Compound & Space group & Functional & Electron occupation of the 3d subshell per vanadium atom & Occupied V 3d band center relative to the Fermi level [eV] & Electron occupation of the 3d subshell per manganese atom & Occupied Mn 3d band center relative to the Fermi level [eV] & Electron occupation of the 3p subshell per aluminum atom & Occupied Al 3p band center relative to the Fermi level [eV] \\
\hline
V6MnAl & Pm-3 & r2SCAN & 4.0 & -1.55 & 5.7 & -2.50 & 2.6 & -2.81 \\